Simulation summary

## Gd2Zr2O7 (Fd-3m)
r²SCAN, with faces that a learned potential relaxed and DFT didn't results
E_f (5 nm NP, from slabs relaxed by MLIP, not DFT): -3.592 eV per atom

## ZnSnP2 (P-4m2)
r²SCAN+rVV10, with faces that a learned potential relaxed and DFT didn't results
E_f (5 nm NP, from slabs relaxed by MLIP, not DFT): -0.088 eV per atom

## Ti₃Pb intermetallic (P6₃/mmc, No. 194)
r²SCAN, with faces that a learned potential relaxed and DFT didn't results
E_f (5 nm NP, from slabs relaxed by MLIP, not DFT): 0.121 eV per atom